First-principles data

PBEsol gives GaZnTi$_{2}$ (space group P4/mmm, no. 123) (+3.6% biaxial strain in the (001) plane, other dimensions held) a density of states within about 0.2 eV of the Fermi level of 0.956 states/eV per atom, an energy relative to the unstrained cell of 27.64 meV/atom and a mean in-plane stress, positive in tension of 8.091 GPa.

PBEsol predicts that SnCdTe$_{2}$ (space group R$\bar{3}$m, no. 166) (on the lattice of PbSnTe2) has a density of states within about 0.2 eV of the Fermi level of 0.179 states/eV per atom.

HSE06 predicts that WV$_{2}$SiGe$_{5}$ (space group P1, no. 1) (-3.6% uniaxial strain along [010]) has a density of states within about 0.2 eV of the Fermi level of 0.272 states/eV per atom, an energy relative to the unstrained cell of 19.26 meV/atom and a uniaxial stress, positive in tension of -12.37 GPa.

PBEsol gives the Ni$_{3}$C(11$\bar{2}$0) surface (space group P6$_{3}$22, no. 182) (6.8 Å film) a density of states within about 0.2 eV of the Fermi level of 0.772 states/eV per atom.